r2SCAN gives a neutral native rubidium interstitial in cubic MnRb$_{2}$I$_{6}$ (space group Fm$\bar{3}$m, #225) (supercell size: 36 atoms) a max. displacement of host atoms of 1.539 Å.
r2SCAN predicts that the neutral carbon interstitial in rhombohedral Cr$_{9}$Ta$_{4}$ (space group R$\bar{3}$m, #166) (supercell size: 52 atoms) has a max. displacement of host atoms of 0.413 Å.
r2SCAN predicts that the neutral helium interstitial in tetragonal Al$_{2}$CO (space group I$\bar{4}$2d, #122) (supercell size: 32 atoms) has a max. displacement of host atoms of 0.080 Å.
r2SCAN predicts that the neutral hydrogen interstitial in rhombohedral PtLa$_{2}$Ba (space group R$\bar{3}$m, #166) (supercell size: 28 atoms) has a max. displacement of host atoms of 0.189 Å.